Calculated properties

Q: What does r²SCAN give for Fe4Cu3TbO12 (space group Im-3)?
A: The Neel temperature without 4f moments is 605 K, the mean field temperature without 4f moments is 836 K, the Curie Weiss temperature without 4f moments is -874 K, the magnon bandwidth is 99 meV and the fastest magnon speed is 31 km/s.